Calculated properties

At the r2SCAN level, Sc2AsSe (Imma) shows a conventional cell volume of 654.1 Å³, a number of formula units Z of 8 and a volume per atom of 20.44 Å³.